* LiCa2IO6 (P2_1/c): r²SCAN shifted to the HSE06 gap n(589 nm) at 18° from c 1.84, index of refraction for b-polarized light (589 nm) 1.85, n(589 nm) at 16° from the a axis 1.85
* K3NaZr2O6 (C2/m): r²SCAN shifted to the HSE06 gap refractive index along c* at a wavelength of 589 nm 1.82, index of refraction for b-polarized light (589 nm) 1.87, refractive index n along [100] at λ = 589 nm 1.87